Within r2SCAN+rVV10, AuScSe2 (R-3m) is found to have a ΔEf of -1.15 eV/atom.
PtAuAl4 (P4/mmm) was studied in r2SCAN meta-GGA, where its ratio of absorption cross-section to particle volume for a small sphere suspended in water at wavelengths of 400 to 700 nm equals 39 μm²/μm³ and its ratio of absorption cross-section to particle volume for a small sphere suspended in water at wavelengths of 700 to 1350 nm equals 1.4 μm²/μm³.
Within r2SCAN meta-GGA, a (110)-oriented surface of magnesium fluoride (Pa-3) (F-terminated, with Mg2F2 beneath) is found to have a Δz of surface F (positive away from the slab center) of 0.05 Å.
A (110)-oriented surface of Ba2Ir3O8 (C2/m) (11.1 Å thick layer) was studied in SG4 (remark: doubtful: it includes the strain energy of another functional's geometry), where its surface energy γ equals 0.77 J/m².
SrPd5As3 (Cmcm) was studied in r2SCAN meta-GGA, where its calculated energy gap equals 0.00 eV.
Within r2SCAN meta-GGA, YScPdZn (F-43m) is found to have a calculated energy gap of 0.00 eV.
Within r2SCAN meta-GGA, Ca2P6O17 (P21) is found to have a mean atoms-in-molecules (AIM) charge on Ca of 1.70 e, a mean atoms-in-molecules (AIM) charge on P of 3.88 e and a mean atoms-in-molecules (AIM) charge on O of -1.57 e.
AgZn2AlTe4 (I-42m) (absolute temperature 300 K) was studied in r2SCAN+rVV10, where its median MFP of heat-carrying phonons equals 150 nm, its median group velocity vg of the heat carriers equals 1.8 km/s and its median heat-carrier lifetime equals 70 ps.
Sc on BAs(001) was studied in r2SCAN with HSE06 band edges (remark: this method failed a lab check: a barrier's change between two contacts on one III–V crystal; this method failed a lab check: a barrier's change between two nitrides or other such compounds on Si or Ge), where its ΦBn equals 0.748 eV and its ΦBp equals 1.01 eV.
Free carriers (electrons) in Sr2TiSnO6 (C2/m) was studied in r2SCAN with spin–orbit coupling, where its Seebeck coefficient at 900 K and a carrier concentration of 1e+18 cm⁻³ equals -888 μV K⁻¹, its Seebeck coefficient at 900 K and a carrier concentration of 1e+19 cm⁻³ equals -690 μV K⁻¹, its Seebeck coefficient at 900 K and a carrier concentration of 1e+20 cm⁻³ equals -492 μV K⁻¹ and its Seebeck coefficient at 900 K and a carrier concentration of 1e+21 cm⁻³ equals -296 μV K⁻¹.
Within HSE06 hybrid DFT, Zn2SnGeP4 (I-4) is found to have an a-axis lattice thermal conductivity at room temperature (BTE, HSE06) of 32.84 W/m·K, a bb component of the lattice thermal conductivity tensor at room temperature (BTE with HSE06 force constants) of 32.84 W/m·K, a lattice thermal cond. κ_latt ∥ c (T = 300 K, HSE06, Boltzmann eq.) of 32.75 W/m·K, a phonon MFP at 50% of cumulative κL at room temperature from the HSE06 Boltzmann transport equation of 456.1 nm, a mean lattice contribution to the thermal conductivity at room temperature with all elements monoisotopic (Boltzmann equation, HSE06) of 35.52 W/m·K and a four-phonon scattering rate normalized to the total rate for heat-carrying phonons at room temperature (BTE at the HSE06 level) of 10.0 %.
Within r2SCAN meta-GGA, NdNiIn4 (Cmcm) is found to have an ε1 at 633 nm of -2.2 and an imaginary part of the dielectric function at 633 nm of 27.
Within r2SCAN meta-GGA, silver tellurite (P21/c) is found to have a C46 of 0.3 GPa.
Within r2SCAN meta-GGA, Rh5GeSi2 (Pbam) is found to have a Rh 4d orbital occupancy per atom of 8.4, a Rh 4d-band center vs. EF (occupied states) of -3.04 eV, a Ge 4s orbital occupancy per atom of 1.3, a Ge 4s-band center vs. EF (occupied states) of -10.05 eV, a Ge 4p orbital occupancy per atom of 2.7 and a Ge 4p-band center vs. EF (occupied states) of -4.57 eV.
A neutral magnesium antisite on the gold site in BaMgAuAg (R3m) (32-atom supercell) was studied in rMS-RPBEl, where its electronic DOS in a window of about ±0.4 eV centered on the Fermi energy equals 0.494 states/eV per atom.
Within r2SCAN meta-GGA, La5Pd2Au2 (Cmce) is found to have a zz component of the Pd electric-field-gradient tensor in its principal axis system of 6.57 ×10²¹ V/m², an electric field gradient asymmetry η at the palladium nucleus of 0.40, a Pd NQCC (absolute value) of 105 MHz and a highest pure quadrupole resonance frequency of palladium of 30.5 MHz.
Within r2SCAN meta-GGA, LaNb2Al4 (I4/mmm) is found to have an absorptive part of the interband relative permittivity at 0.5 eV of 55, an absorptive part of the interband relative permittivity at 0.75 eV of 41, an absorptive part of the interband relative permittivity at 1 eV of 34, an absorptive part of the interband relative permittivity at 1.25 eV of 24, an absorptive part of the interband relative permittivity at 1.5 eV of 23 and an absorptive part of the interband relative permittivity at 2 eV of 17.
Within HSE06 hybrid DFT, an indium atom occupying a tin lattice site (site 2 of 2) in ordered Sn0.375Si0.625 (I-42m) (sublattice concentration 1/15) is found to have a calculated largest spacing between adjacent energy levels near the Fermi level of 1.004 eV and a calculated E_gap (HOMO-LUMO) of 0.000 eV.
Within HSE06+BSE, SrCaRuH6 (F-43m) is found to have an index of refraction at 589 nm (excitons included) of 2.190.
La2AgAl7 (P-4m2) was studied in r2SCAN meta-GGA, where its mean atoms-in-molecules (AIM) charge on La equals 1.36 e, its mean atoms-in-molecules (AIM) charge on Ag equals -1.39 e and its mean atoms-in-molecules (AIM) charge on Al equals -0.19 e.
Within r2SCAN meta-GGA, Mg2Ru7O18 (P-1) is found to have a C45 of 14.8 GPa, a C46 of -10.2 GPa and a C56 of 11.0 GPa.
As measured, NaCrSe2 (R-3m) at ambient pressure has an ordered moment of 2.36 μB (for Cr, powder neutron diffraction). NaCrSe2 (P-3m1) (at p = 4.5 GPa) was studied in r2SCAN meta-GGA, where its maximum site-projected spin moment equals 3.023 Bohr magnetons and its orbital magnetic moment of the most magnetic element equals 0.005 Bohr magnetons.
Within r2SCAN meta-GGA, trichlorotriamminerhodium(III) (P21/m) is found to have a r2SCAN band gap before spin-orbit correction of 2.95 eV.
Sr3Ir2Zn3 (Cmcm) was studied in r2SCAN meta-GGA, where its shortest Ir–Zn distance equals 2.51 Å and its shortest Sr–Zn distance equals 3.03 Å.